Calculated properties

La4Sb2AsTe [No. 10] was studied in r²SCAN+rVV10, where its elastic constant (C44) equals 52.3 GPa, its elastic constant (C55) equals 52.3 GPa, its elastic constant (C66) equals 37.6 GPa, its elastic constant (C15) equals -21.6 GPa, its elastic constant (C25) equals 21.2 GPa and its elastic constant (C35) equals 0.2 GPa. Within r²SCAN+U, MnIn2F5 [No. 60] is found to have a states at the Fermi level of 0.21 per eV per atom. KPt4Si4 [I422] was studied in r²SCAN, where its energy of formation equals -0.55 eV per atom. ZnGeF6 [No. 163] was studied in HSE06 (remark: doubtful), where its hole mass (harmonic mean over directions) equals 4.141 m_e. Cu2AgInP2O8 [No. 12] was studied in MACE-MPA-0 (machine-learned potential), where its volume equals 13.0 Å³ per atom. pyrochlore Yb2V2O7 was studied in HSE06, where its theoretical band gap equals 2.05 eV. CaNi4Ir2 [No. 139] was studied in r²SCAN, where its resistivity times mean free path along worst axis equals 16.8 ×10⁻¹⁶ Ω m². Within r²SCAN+U, FrCr(CO3)2 [No. 148] is found to have a mean Bader charge (Fr) of 0.93 e, a mean Bader charge (Cr) of 1.98 e, a mean Bader charge (C) of 2.38 e and a mean Bader charge (O) of -1.28 e. The (001) surface of Pr6RuBr10 [P-1] (ending in Br over Br, Br and Pr, from the bulk band edges) was studied in r²SCAN+rVV10 (remark: 4f levels left out), where its surface electron affinity equals 3.69 eV. Within r²SCAN, HfZrTiPd4As4 [No. 6] (at 600 K) is found to have a median free path (heat carriers) of 24 nm, a median speed (heat carriers) of 2.3 km/s and a median lifetime (heat carriers) of 8.4 ps. Within MACE-MPA-0 (machine-learned potential), Cs2SrMnI5Br [No. 107] is found to have a volume of 45.0 Å³ per atom. The (211) surface of TlSe-type InGaSe2 [I4/mcm] (ending in InGa over Se) was studied in r²SCAN+rVV10, where its surface energy equals 0.41 J/m².